Computed values

| Crystal | Symmetry | Case | Method | Remark | Result |
|---|---|---|---|---|---|
| monoclinic PdSiSe3 | C2/m, monoclinic | - | HSE | - | computed Eg (direct) 2.09 eV; computed band gap including spin-orbit coupling 1.82 eV |
| monoclinic SrMnO3 | C2/m, monoclinic | - | r2SCAN+U | - | average net Bader charge per Sr atom 1.67 e; average net Bader charge per Mn atom 1.90 e; average net Bader charge per O atom -1.19 e |
| orthorhombic NaGe2N3 | Cmc2_1, orthorhombic | - | r²SCAN | signs depend on the cell's orientation | lattice contribution to the linear electro-optic coefficient r13 0.08 pm/V; lattice contribution to the linear electro-optic coefficient r23 -0.29 pm/V; lattice contribution to the linear electro-optic coefficient r33 -0.27 pm/V; lattice contribution to the linear electro-optic coefficient r51 0.24 pm/V; lattice contribution to the linear electro-optic coefficient r42 0.05 pm/V |
| LiInF3 | - | thin (001)-oriented layer, ~13 Å thick, indexed on the ordered crystal's axes | HISS+SOC | - | computed band-gap energy 0.00 eV |